Simulation summary

## NaTlBi2Ti2O8 [P2_1, No. 4]
r2SCAN+rVV10 results
unit cell volume (28 atoms): 394.8 Å³

## Hf3NbAl2C2 [P3m1, No. 156]
SOGGA results
unit cell volume: 124.9 Å³
number of atoms in the cell: 8
volume per atom: 15.61 Å³

## MgZrZn2 [Amm2, No. 38]
LDA results
unit cell volume: 136.0 Å³
number of atoms in the cell: 8

## Hf3SnO8 [P2]
r2SCAN results
unit cell volume: 145.9 Å³
number of atoms in the cell: 12

## ZnThSnBr8 [I-4]
optB86b-vdW results
unit cell volume (22 atoms): 675.0 Å³

## MgCd2Hg2Te5 [I-4m2]
PET-MAD-S 1.6 (machine-learned potential) results
unit cell volume (20 atoms): 700.3 Å³

## TaIr5 [P4/mmm]
r2SCAN+rVV10 results
unit cell volume: 174.1 Å³
number of formula units Z: 2

## Li2RhIn [F-43m, No. 216]
PET-OMAD-S (machine-learned potential) results
unit cell volume: 241.3 Å³
number of atoms in the cell: 16

## half-Heusler ScPdSb
HSE06 results
unit cell volume: 253.6 Å³
number of formula units Z: 4
volume per atom: 21.14 Å³

## Au2SnTe3 [Imm2, No. 44]
PBEsol results
unit cell volume (Z = 2): 382.3 Å³

## LaZn [Cmcm, No. 63]
r2SCAN results
unit cell volume: 215.4 Å³
number of formula units Z: 4
volume per atom: 26.92 Å³

## holmium digallide [P6/mmm, No. 191]
HSE06 results
unit cell volume: 61.95 Å³
number of formula units Z: 1
volume per atom: 20.65 Å³

## RaPbF6 [R-3, No. 148]
r2SCAN results
unit cell volume (hexagonal axes, 24 atoms): 381.8 Å³

## strontium tellurite [P6_3mc, No. 186]
PBE results
unit cell volume: 228.0 Å³
number of atoms in the cell: 10

## Mg4Cu [I4/m, No. 87]
r2SCAN results
unit cell volume (Z = 2): 194.4 Å³

## Na2PbSn [Fm-3m]
r2SCAN results
unit cell volume: 423.8 Å³
number of atoms in the cell: 16